DFT results

LiMnSb (space group No. 129) by HSE06 fit to orders, Monte Carlo (remark: classical, and 444 K with the quantum factor) => Néel temperature from HSE06 energy mapping 309 K